First-principles data

1. triclinic K$_2$SiS$_3$ [P$\bar{1}$, No. 2]: r2SCAN+rVV10 electron density of states mass 1.2 m_e, effective density of conduction states at 300 K 3.4e+19 per cm³, distance to the next conduction band 0.86 eV, hole mass 4.8 m_e, hole density of states mass 5.6 m_e, effective density of valence states at 300 K 3.4e+20 per cm³
2. tetragonal AlCrTaO$_6$ [P4$_2$nm, No. 102]: r2SCAN+U Curie temperature 19 K, mean field temperature 25 K, Curie Weiss temperature 25 K, magnon bandwidth 12 meV, spin wave stiffness 26 meV Å², exchange stiffness 0.23 pJ/m